First-principles data

TiNbS4 [P2/m, No. 10]
functional: DFT-r2SCAN
unit-cell volume (6 atoms): 121.5 Å³
volume per atom: 20.25 Å³

YMg2TaO6 [Pc, No. 7]
functional: DFT-r2SCAN
unit-cell volume (20 atoms): 223.0 Å³
volume per atom: 11.15 Å³

Ba2Pu2O7 [Imma, No. 74]
functional: r²SCAN+U
unit-cell volume: 747.1 Å³
number of atoms in the cell: 44

LaHfIr [P4/nmm, No. 129]
functional: DFT-PBE
unit-cell volume (Z = 2): 148.8 Å³
volume per atom: 24.80 Å³

Zr2WSi2 [P4/mbm, No. 127]
functional: LDA+SOC
unit-cell volume: 163.7 Å³
number of atoms in the cell: 10
volume per atom: 16.37 Å³

TiNbO4 [I-4m2, No. 119]
functional: DFT-PBEsol
unit-cell volume: 145.5 Å³
number of formula units Z: 2

C2HgN2 [I-42d, No. 122]
functional: r²SCAN+D3(BJ)
unit-cell volume (40 atoms): 801.1 Å³
volume per atom: 20.03 Å³

AgGaP2O7 [P21/c]
functional: DFT-r2SCAN
unit-cell volume (44 atoms): 529.8 Å³
volume per atom: 12.04 Å³

La3Se5 [P6_3/mcm, No. 193]
functional: r²SCAN+rVV10
unit-cell volume (16 atoms): 426.7 Å³

Ta2NbW8 [C2/m]
functional: DFT-r2SCAN
unit-cell volume: 361.2 Å³
number of formula units Z: 2

MgAg2In [Fm-3m, No. 225]
functional: rVV10
unit-cell volume (16 atoms): 314.0 Å³
volume per atom: 19.62 Å³

CrVAs2 [P-3m1, No. 164]
functional: DFT-PBEsol
unit-cell volume: 61.63 Å³
number of formula units Z: 1
volume per atom: 15.41 Å³